First-principles data

When RhTe on InGaAs2(110) is calculated with r²SCAN, the interface energy is 0.41 J/m².
We ran r²SCAN on a TiSi2 contact on Si(111), with Cl segregation and found that its interface energy is 1.13 J/m².